VSF3 (P21/c, #14)
functional: r2SCAN+U
average spin moment ms per V site including the moments it induces: 2 μ_B